Computed values

Nb5Ge3 (space group I4/mcm) by PBE0 => volume of the unit cell 527.0 Å³, number of formula units Z 4
chalcopyrite MgSiN2 (space group I-42d, tetragonal) by LAK => volume of the conventional unit cell 169.6 Å³, number of atoms in the cell 16, volume per atom 10.60 Å³